Li4RhPdCd2 in P-4m2 by DFT-r2SCAN → states at the Fermi level 0.34 per eV per atom
CoMoVTi in F-43m by DFT-r2SCAN → states at the Fermi level 0.39 per eV per atom
AlAu<sub>6</sub>AgSr<sub>2</sub> in C2/m by DFT-r2SCAN → states at the Fermi level 0.32 per eV per atom
RhHfSc<sub>2</sub> in Cmcm by DFT-r2SCAN → states at the Fermi level 0.88 per eV per atom
Sc3Co2Si3 in Cmcm by DFT-r2SCAN → states at the Fermi level 0.40 per eV per atom
Ta3MoSeS7 in R3m by r²SCAN+rVV10 → states at the Fermi level 0.47 per eV per atom
Pd<sub>7</sub>Mg<sub>3</sub>As<sub>4</sub> in C2/m by DFT-r2SCAN → states at the Fermi level 0.36 per eV per atom
PdLiF<sub>6</sub> in R-3 by DFT-r2SCAN → states at the Fermi level 0.63 per eV per atom